Simulation summary

orthorhombic Al3Ga8Sr3 [Immm, #71]; r²SCAN; free-carrier plasma energy without interband screening 4.40 eV; minimum principal-axis bare plasma energy ħω_p,min 3.51 eV; lowest plasmon energy ħω_pl 13.10 eV; plasmonic figure of merit −ε′/ε″ at 633 nm 0.14; solar absorptance of an opaque sample 33 %; daylight transmission at 10 nm thickness 14 %
tetragonal In8CaLi4 [I4/mmm, #139]; r²SCAN; computed band-gap energy 0.00 eV
BaFe2TeO6 [Cmc21]; r²SCAN; K0 76 GPa
tetragonal Au2Nb3 [I4/mmm, #139], +1.2% biaxial strain parallel to (001); HSE; wavenumber of the lowest-lying optical phonon at the Brillouin zone centre (negative if imaginary) 94.90 1/cm
tetragonal In3CuSb2Te2 [P-4m2, #115]; r²SCAN+rVV10; mass per unit volume 5.82 g/cm³; E_hull (compound itself excluded from the hull) 13 meV/atom; E_coh per atom 3.07 eV per atom
NbMn [Pm-3m]; r²SCAN; elastic shear modulus 106 GPa; modulus of elasticity 277 GPa; transverse contraction ratio 0.30; mass per unit volume 8.64 g/cm³; bulk modulus of elasticity 232 GPa; universal anisotropy index (5G_V/GR + KV/KR − 6) 0.74
PuP2H8Cl6 [Fm-3m]; r²SCAN+rVV10; computed minimum direct band gap 0.89 eV
tetragonal Mn2BaSb2 [I4/mmm, #139]; vdW-DF2; atomic volume 29.8 A^3/atom
Mn4Al2InGa [P4/mmm], 2 + 2 superlattice; r²SCAN (remark: doubtful); E_f -0.17 eV per atom
Ra2PtPuO6 [Fm-3m]; HSE; computed minimum direct band gap 2.78 eV
tetragonal VAg3O4 [I-42m, #121]; r²SCAN; powder d_eff 8.29 pm/V; maximum second-order NLO coefficient d for co-polarized fundamental and SH waves 11.3 pm/V; Miller coefficient 0.129 pm/V
orthorhombic Sn2BaIF5 [Pmma, #51], p-type transport; r²SCAN with spin–orbit coupling; maximum PF/τ at 300 K 5.3 ×10¹⁰ W/(m K² s); maximum PF/τ at 600 K 8.9 ×10¹⁰ W/(m K² s); maximum PF/τ at 900 K 12 ×10¹⁰ W/(m K² s)
BaAg2MgV2O8 [P-3], F on O's site, site 2d at 1/3 2/3 0.98; r²SCAN with HSE06 band edges (remark: further charges may be stable); photoluminescence linewidth at 300 K for recombination of a valence-band hole with the defect in charge state 0 0.67 eV
Mg2Ti3O8 [P63mc]; r²SCAN (remark: has imaginary modes); clamped-ion dielectric permittivity ε(∞) 4.59; optical index n 2.14; linear birefringence 0.462; reflectance R (hν < Eg) 0.132; clamped-ion polarisability 18.4 Å³ per formula unit; highest polar LO phonon frequency 767 1/cm
BaSrCa4P2Bi2 [I4mm]; HSE; computed direct band gap 1.599 eV
rhombohedral Sc3MgCa3Se8 [R-3m, #166]; r²SCAN; N(EF) 0.25 per eV per atom
orthorhombic NiEuB3O7 [Cmme, #67]; r²SCAN+U; N(EF) 0.22 per eV per atom
Sc2Mn2Ni15 [R-3m]; r²SCAN; atomic volume 12.1 A^3/atom
TaCo2B2 [I4/mmm], -1.5% biaxial strain in the (110) plane; r²SCAN; lattice strain perpendicular to the (110) planes 0.800 %
orthorhombic VMn2NaF8 [Cmmm, #65]; r²SCAN+U; convex hull distance ΔE_hull 11 meV/atom; mass per unit volume 3.59 g/cm³
PdTeSe [P3m1]; MACE-MPA-0 (machine-learned potential); atomic volume 22.9 A^3/atom
orthorhombic AlLiK2P2 [Ibam, #72], O-for-P substitution, in the growth environment that most promotes this defect; r²SCAN with HSE06 band edges; formation energy with the Fermi level at midgap 1.44 eV
wolframite-type NbGaO4; r²SCAN; rms atomic displacement of gallium per Cartesian direction at 298 K 0.065 Å; rms atomic displacement of niobium per Cartesian direction at 298 K 0.059 Å; rms atomic displacement of oxygen per Cartesian direction at 298 K 0.071 Å
Pnma HfSi(210) on Fd-3m C(100); r²SCAN+rVV10 (remark: this method failed a lab check: work of separation); work of separation 3.07 J/m2